Simulation summary

Crystal; Symmetry; Functional; Temperature coefficient of resistivity at 300 K [% per K]; ρ(77 K) [μΩ cm]; 8 nm wire resistivity at 300 K along the best of three axes [μΩ cm]; Current-weighted average electron MFP ⟨ℓ⟩ at 300 K [nm]; Transport relaxation time τtr (Drude model, 300 K) [fs]; Wiedemann–Franz electronic thermal conductivity at 300 K [W/mK]
CuBe2; Fd-3m; r²SCAN; 0.48; 0.31; 23; 30; 30; 150
HfVSi; P4/nmm, tetragonal; PBEsol with spin–orbit coupling; 0.40; 1.8; 33; 9.9; 21; 41
HfMoAs; P-62m, hexagonal; r²SCAN; 0.36; 9.7; 50; 5.4; 13; 11
Sc₂MgIr₄In; P4/mmm, tetragonal; PBEsol with spin–orbit coupling; 0.36; 1.3; 24; 21; 30; 92
BaIr2P2; I4/mmm; PBEsol with spin–orbit coupling; 0.37; 6.8; 57; 3.9; 7.2; 18
LaMgPdGe₂; I-4m2, tetragonal; r²SCAN; 0.36; 3.6; 44; 12; 16; 36
Y₅SbP₄; R-3m, rhombohedral; r²SCAN; 0.38; 4.7; 69; 18; 27; 21
Sc₃MgRu₂; P4/mmm, tetragonal; r²SCAN; 0.37; 1.7; 18; 11; 18; 60
ZrCuGeAs; P4/nmm, tetragonal; r²SCAN; 0.38; 2.1; 55; 22; 29; 42
TiTaC₂; P4/mmm, tetragonal; PBEsol with spin–orbit coupling; 0.47; 1.1; 18; 7.1; 9.2; 53
Sc₂InS; R-3m, rhombohedral; r²SCAN; 0.37; 4.8; 42; 6.3; 12; 25
Cu3Al; Pmmn; r²SCAN; 0.37; 0.62; 13; 19; 16; 170